Simulation summary

## orthorhombic InAl4P4As (Imm2)
HSE results
volume of the conventional unit cell: 438.5 Å³
number of formula units Z: 2
volume per atom: 21.93 Å³

## Ge7Si (Pmm2)
MS2 results
cell volume: 180.6 Å³
number of atoms in the cell: 8
volume per atom: 22.58 Å³

## trigonal IrNi3Cu2Al4 (P3m1)
GGA-PBEsol results
unit cell volume: 135.1 Å³
number of formula units Z: 1
volume per atom: 13.51 Å³

## tetragonal HfZr3Se8 (P-42m)
SevenNet-0 (machine-learned potential) results
volume of the unit cell: 285.7 Å³
number of formula units Z: 1
volume per atom: 23.81 Å³

## monoclinic Sn2SSe3 (Cm)
PET-OMat-S+D3(BJ) (machine-learned potential) results
unit cell volume: 300.7 Å³
number of formula units Z: 2

## monoclinic Ag3ScZrTe5 (C2/m)
r²SCAN results
unit cell volume: 1152 Å³
number of formula units Z: 4
volume per atom: 28.80 Å³

## RbWO3 (Pm-3m)
r²SCAN results
volume of the unit cell (5 atoms): 62.45 Å³
volume per atom: 12.49 Å³

## orthorhombic Ti2Ni3Bi3 (Cmcm)
r2SCAN+rVV10 results
cell volume: 1325 Å³
number of formula units Z: 8

## InF3 (Pm-3m)
PET-OMAD-S (machine-learned potential) results
volume of the unit cell: 71.26 Å³
number of formula units Z: 1

## hexagonal Y3Mg3PtZn2 (P-62m)
r²SCAN results
unit cell volume (9 atoms): 201.1 Å³

## RuIrSe4 (P-3m1)
r2SCAN+rVV10 results
unit cell volume: 127.9 Å³
number of formula units Z: 1
volume per atom: 21.31 Å³

## B3N2As (Imm2)
GGA-PBE results
unit-cell volume (Z = 2): 99.72 Å³

## MgS2O3 (Pnma)
r²SCAN results
unit cell volume (24 atoms): 344.4 Å³
volume per atom: 14.35 Å³

## P9Se4S2 (P-1)
PET-OMAD-S (machine-learned potential) results
unit-cell volume (15 atoms): 310.6 Å³

## monoclinic Zr4AsSe5 (C2/m)
MACE-MPA-0 (machine-learned potential) results
unit cell volume: 480.0 Å³
number of atoms in the cell: 20

## trigonal ReMo3S2Se4Te2 (P3m1)
rev-vdW-DF2 results
cell volume V: 247.2 Å³
number of formula units Z: 1

## monoclinic LuHf2ZrN5 (Cm)
r²SCAN results
cell volume V: 255.2 Å³
number of atoms in the cell: 18
volume per atom: 14.18 Å³

## rhombohedral Na2LiAu3C6 (R32)
SevenNet-l3i5+D3(BJ) (machine-learned potential) results
unit cell volume (hexagonal axes, 36 atoms): 660.9 Å³

## CaLaThB3N6 (P-1)
r2SCAN+rVV10 results
unit-cell volume: 291.1 Å³
number of atoms in the cell: 24

## tetragonal SrCaSe4 (P4/mmm)
GGA-PBEsol results
volume of the unit cell: 165.1 Å³
number of formula units Z: 1

## monoclinic BaPt2SnSb (P21/m)
r²SCAN results
unit cell volume (Z = 2): 244.0 Å³

## monoclinic In2GaAlO6 (Cm)
MACE-MPA-0 (machine-learned potential) results
unit cell volume: 245.8 Å³
number of atoms in the cell: 20

## monoclinic ordered In0.4Ga0.6As (C2)
PET-MAD-S 1.6 (machine-learned potential) results
volume of the unit cell (20 atoms): 499.0 Å³

## rhombohedral InGaSe2 (R3m)
PBE+D3(BJ) results
unit cell volume (hexagonal axes): 321.7 Å³
number of formula units Z: 3
volume per atom: 26.81 Å³